DFT results

wurtzite GaN (P6_3mc), defect pair of a beryllium-for-gallium substitution and a vacancy on the gallium sublattice | r²SCAN (remark: Be_Ga–v_Ga can rearrange into a lower defect) | pair binding energy (Be_{Ga}^{-} + V_{Ga}^{0} → (Be_{Ga}–V_{Ga})^{-}, positive if bound): 0.18 eV | pair binding energy (Be_{Ga}^{-} + V_{Ga}^{-} → (Be_{Ga}–V_{Ga})^{2-}, positive if bound): -0.10 eV | pair binding energy (Be_{Ga}^{-} + V_{Ga}^{2-} → (Be_{Ga}–V_{Ga})^{3-}, positive if bound): -0.40 eV
BaCuZnGa2 (I-4m2) | r²SCAN | width of the hyperbolic region: 0.00 eV | average interband contribution to Im(ε) in the 800–2500 nm range: 27
Tl2AgHg2Br8 (C2/m) | r2SCAN+rVV10 | theoretical SOC-corrected band gap: 0.00 eV
Ni9In2Sb (P4/mmm), neutral In vacancy, 48-atom cell, from the pure elements | r²SCAN | energy of formation: 2.66 eV
Fm-3m Cu (110) on a F-43m YNiBi (110) substrate | r2SCAN+rVV10 | shortest distance across the interface: 2.47 Å | interfacial dipole energy: 0.662 eV
diamond-cubic Ge (Fd-3m), diffusion of interstitial platinum, net charge 0 | HSE | migration barrier in all three dimensions: 0.44 eV
SnGe2O4 (P42/mbc) | r²SCAN | rms atomic displacement of tin per Cartesian direction at 0 K: 0.032 Å | rms atomic displacement of germanium per Cartesian direction at 0 K: 0.042 Å | rms atomic displacement of oxygen per Cartesian direction at 0 K: 0.058 Å
Cu3AlAs2 (P31m) | r2SCAN+rVV10 | formation energy from the elements: -0.12 eV atom⁻¹
K2AcNpS4 (P2/m) | r2SCAN+rVV10 shifted to the HSE06 gap | theoretical E_onset − E_g: 0.33 eV | threshold energy for direct absorption of 10 per micrometer: 2.64 eV | direct optical absorption coefficient α at λ = 589 nm: 0.67 per μm | theoretical maximum power conversion efficiency of a 0.5 μm thick solar cell from direct absorption: 19.2 %
K4HgAs2 (R-3m) | r2SCAN+rVV10 | average frequency weighted by the K partial VDOS: 100 cm⁻¹ | average frequency weighted by the Hg partial VDOS: 70 cm⁻¹ | average frequency weighted by the As partial VDOS: 118 cm⁻¹
ZnNiCoO(PO4)2 (Pnma) | r2SCAN+U | net magnetization: 0.07 μB/atom
a-HfO2, silicon-for-oxygen substitution, average over sites | HSE (remark: this method missed its lab check; a learned potential made the glass) | vertical transition level (-2 → -1) relative to the valence band maximum: 3.13 eV | E_CBM − ε_vert(-2→-1): 2.52 eV
ZrHSeCl (R3m) | r2SCAN+rVV10 shifted to the HSE06 gap | ordinary refractive index at 589 nm: 3.06 | n_c(589 nm): 2.60
ximengite (BiPO4) | r²SCAN | wavenumber of the highest-lying longitudinal polar phonon: 1136 cm⁻¹
K2ZnF4 (I4/mmm) | HSE | theoretical band gap: 6.80 eV
Pd2Pt3Cu (P-3m1) | r²SCAN | shear modulus G: 61.9 GPa | Young's modulus (Y): 169 GPa | Poisson coefficient: 0.37 | crystal density: 16.3 g/cm³ | bulk modulus B: 216 GPa
amorphous Si63P25Y12 oxide | r2SCAN+rVV10 (remark: a learned potential made the glass; this method failed its lab check; its conductivities tend to be low) | vibrational thermal conductivity at 600 K in the Allen–Feldman model: 0.911 W m⁻¹ K⁻¹
V6O11F (C2) | HSE | size of the largest magnetic moment inside any vanadium atomic sphere: 1.30 μ_B
MnSO3·3H2O (P2_12_12_1) | r2SCAN+U+rVV10 | paramagnetic Curie temperature θ_p: -9.1 K
C5H9NO6S (P-1) | r2SCAN+rVV10 | elastic tensor component C44: 10.6 GPa | elastic tensor component C55: 12.0 GPa | elastic tensor component C66: 8.2 GPa | elastic tensor component C14: -2.7 GPa | elastic tensor component C15: -2.4 GPa | elastic tensor component C16: 2.5 GPa
RbZnBrCl2 (P2_1/m) | HSE | theoretical direct band gap: 5.56 eV | theoretical SOC-corrected band gap: 5.51 eV
MnCo2Bi (Immm) | GGA-PBEsol | volume: 14.0 Å3/atom
CaV2O6 (C2/m), lanthanum-for-calcium substitution | r2SCAN with HSE06 band edges | no. of unpaired electrons for defect charge +1: 0.00 | no. of unpaired electrons for defect charge 0: 1
Rb3RhH6 (Fm-3m), uniaxial strain ∥ [110]: -2.4%, transverse dimensions constant | r²SCAN | static dielectric constant κ: 7.1
Sr4Pd2In3 (C2/m) | r²SCAN (remark: metallic, and in good metals electrons carry most of the heat) | Pugh's ratio B/G: 2.13 | longitudinal sound velocity: 3.12 km/s | S-wave velocity V_S: 1.68 km/s | Debye-averaged speed of sound: 1.87 km/s | Debye temperature (Θ_D): 178 K | amorphous limit of the lattice thermal conductivity: 0.37 W m⁻¹ K⁻¹
amorphous Si31Ge7Te62 | r2SCAN with HSE06's shift (remark: a learned potential made the glass; this method failed a lab check: Tauc gap, between like materials) | theoretical optical band gap E_g from the Tauc plot: 1.117 eV
Ti2I3Cl3 (Amm2) | HSE | theoretical direct band gap: 2.24 eV | theoretical SOC-corrected band gap: 2.20 eV
FeTiIrO6 (P-31c) | r2SCAN+U | local magnetic moment on Fe: 3.97 μ_B | local magnetic moment on Ti: 0.05 μ_B | local magnetic moment on Ir: -0.67 μ_B | local magnetic moment on O: -0.06 μ_B
SrTiSi2O7 (Cmcm) | r²SCAN | volume: 12.5 Å3/atom
SrAg2SeTe (P3m1), -3% isotropic strain within the (10-10) plane | DD-PBE0 | theoretical band gap: 1.06 eV
Tl3SbSe3 (P213) | r2SCAN+rVV10 | theoretical minimum direct band gap with spin-orbit coupling: 1.29 eV
CsRbY2Se4 (P-6m2) | mBJ | electron band mass: 0.65 m₀